SrCo2P2 (space group I4/mmm) by PBEsol → enthalpy of formation -0.91 eV atom⁻¹
Ba2YNpO6 (space group C2/m) by r2SCAN → enthalpy of formation -3.46 eV atom⁻¹
HgRu₄Sc₅ (space group P4/mmm) by r2SCAN → enthalpy of formation -0.60 eV atom⁻¹
NiMoP (space group Pnma) by r2SCAN → enthalpy of formation -0.55 eV atom⁻¹
half-Heusler NiTiSb by MACE-MPA-0 (machine-learned potential) → enthalpy of formation -0.59 eV atom⁻¹
Au₃Pt₄Cr (space group I4/mmm) by TM → enthalpy of formation -0.03 eV atom⁻¹
Ni₀.₂₅Mn₀.₇₅WO₄ (space group P2/c), random-alloy phase by r2SCAN+U → enthalpy of formation -2.17 eV atom⁻¹
In₅Au₃Ba₂ (space group Ibam) by r2SCAN → enthalpy of formation -0.62 eV atom⁻¹
Mn₂ScYGe₂C (space group Cm) by r2SCAN → enthalpy of formation -0.60 eV atom⁻¹
GaRuNi₁₄ (space group Amm2) by r2SCAN → enthalpy of formation 0.00 eV atom⁻¹
VHf₃Co₄ (space group Im3̄m) by PET-OMat-S (machine-learned potential) → enthalpy of formation -0.27 eV atom⁻¹
YbNbB₂O₆ (space group R3̄) by r2SCAN → enthalpy of formation -2.83 eV atom⁻¹